Calculated properties

When In3Sb2As [C222] is calculated with SevenNet-l3i5 (machine-learned potential), the unit cell volume is 820.6 Å³ and the number of atoms in the cell is 24.

We ran r2SCAN on NbMo2Cu intermetallic [P4/mmm] and found that its unit cell volume (Z = 1) is 60.78 Å³.

We ran PBE0 on clinohedrite (CaZnSiO4·H2O) and found that its unit cell volume (Z = 4) is 430.8 Å³.

When the calcium manganese oxide Ca4MnO6 [R-3c] is calculated with PBE+U, the unit cell volume (hexagonal axes) is 832.9 Å³ and the number of atoms in the cell is 66.

We ran PBE on AuLi intermetallic [P6_3/mmc] and found that its unit cell volume is 75.95 Å³ and its number of atoms in the cell is 4.

When stibnite (antimony trisulfide) is calculated with MACE-MPA-0+D3(BJ) (machine-learned potential), the unit cell volume (Z = 4) is 479.6 Å³ and the volume per atom is 23.98 Å³.

When WSiC2 [P3m1] is calculated with PBEsol, the unit cell volume is 46.10 Å³ and the number of formula units Z is 1.

When NbNi2 intermetallic [Immm] is calculated with r2SCAN, the unit cell volume is 77.06 Å³ and the number of atoms in the cell is 6.

When the gold oxide AuO [Pbcn] is calculated with r2SCAN, the unit cell volume is 237.0 Å³ and the number of atoms in the cell is 16.

When CoNi3Pd4 intermetallic [R3m] is calculated with MACE-MPA-0 (machine-learned potential), the unit cell volume (hexagonal axes, Z = 3) is 321.5 Å³.

We ran PET-MAD-S 1.6+D3(BJ) (machine-learned potential) on YClBr2 [C2/m] and found that its unit cell volume (Z = 4) is 540.9 Å³ and its volume per atom is 33.81 Å³.

We ran r2SCAN on CsNa5Bi2 intermetallic [P3m1] and found that its unit cell volume is 299.3 Å³ and its number of formula units Z is 1.

When HfAg5 intermetallic [P4/mmm] is calculated with r2SCAN, the unit cell volume is 107.7 Å³, the number of formula units Z is 1 and the volume per atom is 17.95 Å³.

When Sc3ZrRu [C2/m] is calculated with r2SCAN, the unit cell volume (Z = 4) is 430.6 Å³ and the volume per atom is 21.53 Å³.

We ran r2SCAN on lanthanum chloromolybdate [C2/m] and found that its unit cell volume (Z = 4) is 548.2 Å³.

We ran r2SCAN on Pd12Pt3In [P4/mmm] and found that its unit cell volume (16 atoms) is 243.7 Å³ and its volume per atom is 15.23 Å³.